DFT results

Within DFT-r2SCAN, YNi3Al9 [R32] is found to have a phonon energy ħω below which 50% of the resistivity ρ(77 K) arises of 20 meV.